Simulation summary

compound; symmetry; functional; result
Ba2NiP2; I4/mmm; PBEsol; unit-cell volume (10 atoms) 300.7 Å³
Si3GeSn2; Imm2; PBE; "volume of the unit cell (Z = 2) 309.4 Å³; volume per atom 25.78 Å³"